Calculated properties

indium gallium zinc oxide (ZnInGaO$_4$) [R3m, no. 160] by r²SCAN => volume of the unit cell (hexagonal axes) 244.4 Å³, number of formula units Z 3